First-principles data

orthorhombic P1 Se2 Sr4 [Cmcm] / r2SCAN+rVV10 / EFG tensor eigenvalue V_zz for P 3.99 ×10²¹ V/m² / P quadrupolar asymmetry parameter η_Q 0.83 / EFG tensor eigenvalue V_zz for Se 1.21 ×10²¹ V/m² / Se quadrupolar asymmetry parameter η_Q 0.27